CsTl2ScI6 [R3] | r2SCAN+rVV10 | per-atom electron population of the occupied I(5p) states 5.4 | mean energy of the filled iodine 5p states measured from the valence band edge -1.54 eV